Laboratory data

Zr75Rh25 (amorphous, metallic glass) was studied experimentally, and its Sommerfeld coefficient equals 6.5 ×10⁻⁴ k_B/K per atom. (Mo0.6Ru0.4)82B18 (amorphous, metallic glass) was studied experimentally, and its Sommerfeld coefficient equals 5 ×10⁻⁴ k_B/K per atom. As measured, Nb35Ta35Ti15Zr15 (Im-3m) is found to have a Sommerfeld coefficient of 11.2 ×10⁻⁴ k_B/K per atom. As measured, Al62.5Cu24.5Fe13 (icosahedral quasicrystal, Mackay-type) is found to have a Sommerfeld coefficient of 0.38 ×10⁻⁴ k_B/K per atom. As measured, Ag42In42Yb16 (icosahedral quasicrystal) is found to have a Sommerfeld coefficient of 1.53 ×10⁻⁴ k_B/K per atom. Hf21Nb24Ta22Ti10Zr23 (Im-3m) was studied experimentally, and its Sommerfeld coefficient equals 8.2 ×10⁻⁴ k_B/K per atom. Mo40Ru40P20 (amorphous, metallic glass) was studied experimentally, and its Sommerfeld coefficient equals 3 ×10⁻⁴ k_B/K per atom. Ca60Al40 (amorphous) was studied experimentally, and its Sommerfeld coefficient equals 1.97 ×10⁻⁴ k_B/K per atom. As measured, Zn56.8Mg34.6Y8.6 (icosahedral quasicrystal) is found to have a Sommerfeld coefficient of 0.749 ×10⁻⁴ k_B/K per atom. Al63Cu25Fe12 (icosahedral quasicrystal, Mackay-type) was studied experimentally, and its Sommerfeld coefficient equals 0.352 ×10⁻⁴ k_B/K per atom. Al68Cu17Ru15 (icosahedral quasicrystal) was studied experimentally, and its Sommerfeld coefficient equals 0.28 ×10⁻⁴ k_B/K per atom. Hf20Nb21Ta20Ti19Zr20 (Im-3m) was studied experimentally, and its Sommerfeld coefficient equals 9.5 ×10⁻⁴ k_B/K per atom.